Computed values

MnSc2SnO6 (manganese scandium tin oxide) (R3, #146)
functional: r2SCAN+U
manganese electric field gradient (V_zz): 3.13 ×10²¹ V/m²
asymmetry parameter of the electric field gradient at Mn: 0.00
magnitude of the Mn quadrupole coupling constant: 25.0 MHz
frequency of the uppermost Mn NQR line: 7.50 MHz
tin electric field gradient (V_zz): 2.73 ×10²¹ V/m²
asymmetry parameter of the electric field gradient at Sn: 0.00

C12H8Cl5NO (P-1, #2)
functional: r2SCAN+rVV10
oxygen electric field gradient (V_zz): 15.3 ×10²¹ V/m²
asymmetry parameter of the electric field gradient at O: 0.67
magnitude of the O quadrupole coupling constant: 9.44 MHz
frequency of the uppermost O NQR line: 2.64 MHz
nitrogen electric field gradient (V_zz): -7.30 ×10²¹ V/m²
asymmetry parameter of the electric field gradient at N: 0.12

KDyVCl6 (potassium dysprosium vanadium chloride) (P-31c, #163)
functional: r2SCAN+U+rVV10
potassium electric field gradient (V_zz): -0.63 ×10²¹ V/m²
asymmetry parameter of the electric field gradient at K: 0.00
magnitude of the K quadrupole coupling constant: 0.916 MHz
frequency of the uppermost K NQR line: 0.458 MHz
vanadium electric field gradient (V_zz): -0.159 ×10²¹ V/m²
asymmetry parameter of the electric field gradient at V: 0.00

CsFePO4·6H2O (Imm2, #44)
functional: r2SCAN+U
phosphorus electric field gradient (V_zz): -0.102 ×10²¹ V/m²
asymmetry parameter of the electric field gradient at P: 0.97

intermetallic ScNbCo2Bi2 (Pmn21, #31)
functional: DFT-r2SCAN
scandium electric field gradient (V_zz): 0.95 ×10²¹ V/m²
asymmetry parameter of the electric field gradient at Sc: 0.03
magnitude of the Sc quadrupole coupling constant: 5.06 MHz
frequency of the uppermost Sc NQR line: 1.08 MHz
niobium electric field gradient (V_zz): -1.18 ×10²¹ V/m²
asymmetry parameter of the electric field gradient at Nb: 0.45

intermetallic Y4RuAl (C2/c, #15)
functional: DFT-r2SCAN
ruthenium electric field gradient (V_zz): 11.2 ×10²¹ V/m²
asymmetry parameter of the electric field gradient at Ru: 0.98
magnitude of the Ru quadrupole coupling constant: 125 MHz
frequency of the uppermost Ru NQR line: 33.1 MHz
aluminum electric field gradient (V_zz): 1.93 ×10²¹ V/m²
asymmetry parameter of the electric field gradient at Al: 0.51

Al3Ag2IrZr2Hf (Amm2, #38)
functional: DFT-r2SCAN
hafnium electric field gradient (V_zz): -9.60 ×10²¹ V/m²
magnitude of the Hf quadrupole coupling constant: 782 MHz
frequency of the uppermost Hf NQR line: 164 MHz
zirconium electric field gradient (V_zz): -4.07 ×10²¹ V/m²
asymmetry parameter of the electric field gradient at Zr: 0.07

AgScSnTe3 (silver scandium tin telluride) (Cmcm, #63)
functional: r2SCAN+rVV10
tin electric field gradient (V_zz): -4.24 ×10²¹ V/m²
asymmetry parameter of the electric field gradient at Sn: 0.27

intermetallic Au2GaSn (Pmmn, #59)
functional: DFT-r2SCAN
gallium electric field gradient (V_zz): -1.01 ×10²¹ V/m²
asymmetry parameter of the electric field gradient at Ga: 0.05
magnitude of the Ga quadrupole coupling constant: 4.17 MHz
frequency of the uppermost Ga NQR line: 2.09 MHz
tin electric field gradient (V_zz): -1.86 ×10²¹ V/m²
asymmetry parameter of the electric field gradient at Sn: 0.86

Sc8C2O (C2/m, #12)
functional: DFT-r2SCAN
carbon electric field gradient (V_zz): 0.39 ×10²¹ V/m²
asymmetry parameter of the electric field gradient at C: 0.28
oxygen electric field gradient (V_zz): -1.62 ×10²¹ V/m²
asymmetry parameter of the electric field gradient at O: 0.33
magnitude of the O quadrupole coupling constant: 1.00 MHz
frequency of the uppermost O NQR line: 0.295 MHz

Ra2ScAmO6 (Fm-3m)
functional: DFT-r2SCAN
oxygen electric field gradient (V_zz): 3.48 ×10²¹ V/m²
asymmetry parameter of the electric field gradient at O: 0.00
magnitude of the O quadrupole coupling constant: 2.15 MHz
frequency of the uppermost O NQR line: 0.646 MHz

Fe3Pt4Ga (Pmmm)
functional: DFT-r2SCAN
gallium electric field gradient (V_zz): -1.05 ×10²¹ V/m²
asymmetry parameter of the electric field gradient at Ga: 0.22
magnitude of the Ga quadrupole coupling constant: 4.35 MHz
frequency of the uppermost Ga NQR line: 2.19 MHz